First-principles data

[GGA-PBE] shandite-type Co₃InSnS₂: unit cell volume (hexagonal axes) = 332.2 Å³, number of formula units Z = 3
[r²SCAN] TiNi2In [Fm-3m]: unit cell volume = 223.3 Å³, number of formula units Z = 4, volume per atom = 13.96 Å³
[rev-vdW-DF2] molybdenum(III) sulfide [Fmm2]: cell volume = 390.4 Å³, number of atoms in the cell = 20, volume per atom = 19.52 Å³
[r²SCAN] SnNi₅ [P-62m] (remark: doubtful): volume of the unit cell = 71.33 Å³, number of atoms in the cell = 6
[LDA] Au5NiAs [P4/mmm]: volume of the conventional unit cell (Z = 1) = 118.3 Å³
[r²SCAN] LaIr₂Si₂ [P4/nmm]: unit cell volume (Z = 2) = 176.0 Å³
[MACE-MPA-0 (machine-learned potential)] BeZnPbSiAs4 [I-4]: volume of the conventional unit cell = 369.5 Å³, number of formula units Z = 2, volume per atom = 23.09 Å³
[r²SCAN+rVV10] Hg₃TeSe₂ [Cc]: conventional cell volume (24 atoms) = 739.4 Å³
[PBEsol+D3(BJ)] C15 CaAl₂: conventional cell volume (24 atoms) = 480.4 Å³
[GGA-PBEsol] YGe₂TaO₆ [P4/mmm]: unit cell volume = 139.4 Å³, number of formula units Z = 1, volume per atom = 13.94 Å³
[r²SCAN] Sc₂Zr₂Ta₇C₉ [R-3m]: volume of the unit cell (hexagonal axes) = 753.0 Å³, number of formula units Z = 3, volume per atom = 12.55 Å³
[GGA-PBEsol] ScNi₃Si₂ [P6/mmm]: unit cell volume = 76.93 Å³, number of formula units Z = 1, volume per atom = 12.82 Å³
[GFN1-xTB (tight binding)] Pb₆STe₅ [C2/m]: volume of the conventional unit cell = 688.3 Å³, number of formula units Z = 2
[LC-ωPBE] Li₂GeSSe₂ [Imm2]: cell volume V = 258.5 Å³, number of atoms in the cell = 12
[r²SCAN] CuZn₃Te₄ [P-43m]: unit cell volume = 220.4 Å³, number of atoms in the cell = 8, volume per atom = 27.55 Å³
[GGA-PBEsol] Pb₄SeTe₃ [Cmmm]: volume of the unit cell = 512.9 Å³, number of formula units Z = 2